Simulation summary

compound & space group & case & functional & remark & result \\
\hline
tetragonal SnPt7P2 & I4/mmm & 119Sn Mössbauer resonance & r2SCAN & - & Sn Mössbauer shift δ (w.r.t. CaSnO3 or SnO2) 1.46 mm/s; tin quadrupole splitting Δ -0.49 mm/s; tin electric field gradient (Vzz) 5.96 ×10²¹ V/m²; EFG asymmetry parameter η at the Sn site 0.00 \\
AuCu3-type uranium trialuminide & - & - & PBE0 & in its own antiferromagnetic order & magnetization M 0.0 μB/atom \\
ScIr4B & P6/mmm & - & r2SCAN & - & reflectance trough wavelength 450 nm; reflectance at the dip 56 % \\
monoclinic Y4AsP2Se & P2/m & - & PBEsol & - & frequency of the lowest Γ-point optical mode (negative values denote imaginary frequencies) 102.1 cm⁻¹ \\